{"compound": "triclinic intermetallic MgAl5", "space_group": "P1, No. 1", "method": "r²SCAN", "interband contribution to ε_2 at 3 eV": 4.6, "interband contribution to ε_2 at 5 eV": 1.0}
{"compound": "SrZn6Ga2", "space_group": "P4/mmm", "method": "r²SCAN", "interband contribution to ε_2 at 3 eV": 16, "interband contribution to ε_2 at 5 eV": 3.2}
{"compound": "cubic intermetallic Cu2AgSn", "space_group": "Fm-3m, No. 225", "method": "r²SCAN", "interband contribution to ε_2 at 3 eV": 14, "interband contribution to ε_2 at 5 eV": 6.7}
{"compound": "orthorhombic intermetallic ZrIrIn", "space_group": "Pnma, No. 62", "method": "r²SCAN", "interband contribution to ε_2 at 3 eV": 17, "interband contribution to ε_2 at 5 eV": 12}
{"compound": "tetragonal intermetallic CaAuIn3", "space_group": "I4mm, No. 107", "method": "r²SCAN", "interband contribution to ε_2 at 0.5 eV": 20, "interband contribution to ε_2 at 0.75 eV": 21, "interband contribution to ε_2 at 1 eV": 19, "interband contribution to ε_2 at 1.25 eV": 28, "interband contribution to ε_2 at 1.5 eV": 29, "interband contribution to ε_2 at 2 eV": 25}
{"compound": "tetragonal intermetallic LaNiAl6", "space_group": "P4/mmm, No. 123", "method": "r²SCAN", "interband contribution to ε_2 at 3 eV": 20, "interband contribution to ε_2 at 5 eV": 6.3}
{"compound": "orthorhombic intermetallic ScZnInSn", "space_group": "Pmmm, No. 47", "method": "r²SCAN", "interband contribution to ε_2 at 0.5 eV": 37, "interband contribution to ε_2 at 0.75 eV": 31, "interband contribution to ε_2 at 1 eV": 32, "interband contribution to ε_2 at 1.25 eV": 36, "interband contribution to ε_2 at 1.5 eV": 40, "interband contribution to ε_2 at 2 eV": 25}
{"compound": "Rh3Ir2Pd", "space_group": "P4/mmm", "method": "r²SCAN", "interband contribution to ε_2 at 0.5 eV": 256, "interband contribution to ε_2 at 0.75 eV": 123, "interband contribution to ε_2 at 1 eV": 72, "interband contribution to ε_2 at 1.25 eV": 51, "interband contribution to ε_2 at 1.5 eV": 44, "interband contribution to ε_2 at 2 eV": 32}